formula	space group	functional	remark	bulk-to-shear modulus ratio	longitudinal sound velocity [km s⁻¹]	speed of sound (transverse waves) [km s⁻¹]	mean sound speed [km s⁻¹]	Debye characteristic temperature [K]	minimal lattice thermal conductivity (k_min) [W/mK]	measured
In4Bi3	R-3, #148	r2SCAN+rVV10	metallic, and in good metals electrons carry most of the heat	5.15	2.48	0.97	1.10	106	0.26	-
HAsTeO5	P21/c, #14	r2SCAN+rVV10	-	1.79	3.87	2.19	2.44	311	0.85	-
Sm-type terbium	-	r2SCAN	metallic, and in good metals electrons carry most of the heat	1.49	3.03	1.81	2.00	186	0.36	Tb (P63/mmc): longitudinal speed of sound 2920 m/s (293 K), transverse speed of sound 1.69 km/s, Debye temperature 176 K (calorimetric, low-temperature limit)
Au2Bi3	P63/mmc, #194	r2SCAN+rVV10	metallic, and in good metals electrons carry most of the heat	8.77	2.72	0.85	0.97	97	0.27	-
CoFeCrO4	Imma, #74	r2SCAN+U	-	2.67	7.55	3.77	4.23	577	1.8	-
CuGeTeO6	C2/c, #15	r2SCAN	-	2.62	5.57	2.80	3.14	422	1.3	-
Ba2NiN2	I4/mmm, #139	r2SCAN	-	2.45	4.22	2.17	2.43	261	0.62	-
Sc5Pt4Au	P4/mmm, #123	r2SCAN	metallic, and in good metals electrons carry most of the heat	3.39	4.24	1.95	2.20	249	0.66	-
La6MnGe2S14	P3, #143	r2SCAN	-	1.95	4.89	2.70	3.01	312	0.69	-
Sr2PdCuSb2	P-6m2, #187	r2SCAN+rVV10	metallic, and in good metals electrons carry most of the heat	1.89	4.06	2.26	2.52	252	0.54	-
Sc2CoNiGa4	Amm2	r2SCAN	metallic, and in good metals electrons carry most of the heat	2.02	5.48	2.99	3.33	400	1.0	-
Ca2CuAl	R3m, #160	r2SCAN+rVV10	metallic, and in good metals electrons carry most of the heat	2.33	4.11	2.15	2.40	234	0.50	-
Y2Ni3CuGa4	P-4m2, #115	r2SCAN	metallic, and in good metals electrons carry most of the heat	3.82	4.72	2.08	2.35	276	0.77	-
samarium hydroxide sulfate (Sm(SO4)(OH))	P21/c, #14	r2SCAN	-	2.41	5.45	2.81	3.15	420	1.2	-
copper hydroxyfluoride (Cu(OH)F)	P21/c, #14	r2SCAN+rVV10	-	3.63	5.14	2.31	2.60	364	1.2	-
NiPt4Zn3	I4/mmm, #139	r2SCAN	metallic, and in good metals electrons carry most of the heat	2.77	4.43	2.19	2.45	304	0.85	-
Na2Cu(NO3)4	P21/c, #14	r2SCAN	-	2.13	4.00	2.15	2.40	307	0.85	-
K2Ni3Se4	Fddd, #70	r2SCAN	-	2.37	3.03	1.57	1.76	183	0.42	-
Ni5SiBi	P4/mmm, #123	r2SCAN	metallic, and in good metals electrons carry most of the heat	2.98	5.02	2.42	2.72	345	1.0	-
K2Cd(SeO4)2·2H2O	P-1, #2	r2SCAN	-	2.38	3.97	2.06	2.30	291	0.81	-
ZrFeCoGe2	I-4m2, #119	r2SCAN	metallic, and in good metals electrons carry most of the heat	2.65	5.34	2.68	3.00	362	0.97	-
Ta4Co5As5	I-4, #82	r2SCAN	-	1.97	5.33	2.93	3.27	388	0.99	-
Mg2Ga4Al	I4/mmm, #139	r2SCAN	metallic, and in good metals electrons carry most of the heat	1.80	4.98	2.81	3.13	351	0.84	-
La2Rh3AuGe4	P-4m2, #115	r2SCAN	metallic, and in good metals electrons carry most of the heat	5.43	4.18	1.61	1.82	202	0.57	-
Ti6RuZn5	Cmmm, #65	r2SCAN	metallic, and in good metals electrons carry most of the heat	2.14	5.87	3.15	3.52	424	1.1	-
La3Ga3Ge	Imm2	r2SCAN	metallic, and in good metals electrons carry most of the heat	1.43	4.25	2.56	2.83	284	0.59	-
Ag2SnF8	C2/m, #12	r2SCAN	-	3.34	3.50	1.62	1.82	225	0.64	-
HfTi3Mn2	P4/mmm, #123	r2SCAN	metallic, and in good metals electrons carry most of the heat	1.92	4.18	2.32	2.58	303	0.76	-
SrNi2Sn	R-3m, #166	r2SCAN	metallic, and in good metals electrons carry most of the heat	2.22	4.22	2.24	2.50	268	0.62	-
Y4BiP2	Cmcm, #63	r2SCAN+rVV10	metallic, and in good metals electrons carry most of the heat	1.81	4.78	2.70	3.00	301	0.64	-
NaSr2OsO6	P21/c, #14	r2SCAN	-	2.00	4.85	2.66	2.96	371	1.0	-
La5SiTe4	I4/m	r2SCAN+rVV10	metallic, and in good metals electrons carry most of the heat	1.92	4.03	2.23	2.49	231	0.46	-